First-principles data

Ti2Ta4C3P3 [C2/c] was studied in DFT-r2SCAN, where its electrons per atom (filled shells, Ti 3d) equals 2.9, its band centre from the Fermi level (filled shells, Ti 3d) equals -3.22 eV, its electrons per atom (filled shells, Ta 5d) equals 3.9, its electrons per atom (filled shells, C 2p) equals 3.3, its band centre from the Fermi level (filled shells, C 2p) equals -4.72 eV and its electrons per atom (filled shells, P 3p) equals 3.7.
barium indate (Ba2In2O5) [C2/m] was studied in DFT-r2SCAN, where its vibrational free energy (50 K) equals 47 meV/atom, its vibrational free energy (100 K) equals 44 meV/atom, its vibrational free energy (200 K) equals 28 meV/atom, its vibrational free energy (298 K) equals 4 meV/atom, its vibrational free energy (600 K) equals -111 meV/atom and its vibrational free energy (1000 K) equals -321 meV/atom.
Within DFT-HSE06, an aluminum-on-copper antisite defect in Cu2AlBS4 [I-4] (site 2a: 0 0 0) (remark: further charges may be stable) is found to have a transition level above valence band (+2/0) of 1.84 eV, a transition level below conduction band (+2/0) of 1.16 eV, a transition level above valence band (0/-2) of 2.75 eV and a transition level below conduction band (0/-2) of 0.26 eV.
MnCdSe2 [P-6m2] (2 + 2 superlattice) was studied in DFT-PBEsol (remark: not the ground state), where its computed band gap equals 0.00 eV.
SnPbGe4Si10 [Amm2] (+0.75% equibiaxial strain in (010)) was studied in GFN1-xTB (tight binding), where its volume equals 24.3 Å³ per atom.
a-Ta2O5-SiO2 (27.6 mol% SiO2, balance Ta2O5) was studied in r2SCAN+rVV10 (remark: a learned potential made the glass; this method failed its lab check; its conductivities tend to be low), where its Allen-Feldman thermal conductivity at 300 K equals 0.620 W/(m K) and its thermal diffusivity at 300 K equals 0.307 mm²/s.
Within DFT-r2SCAN, CsNa2Be6(BO3)5 [C2] is found to have a largest coupling of a longitudinal thickness vibration of 0.1 %, a largest longitudinal piezoelectric stress coefficient of 0.09 C/m², a hydrostatic piezoelectric coefficient of 0.3 pC/N and a least principal strain coefficient in a field along the polar axis of 0.0 pC/N.
IrZnCuGa [F-43m] was studied in PET-OMAD-S (machine-learned potential), where its lowest optical phonon at the zone centre (negative if imaginary) equals 123.9 cm⁻¹.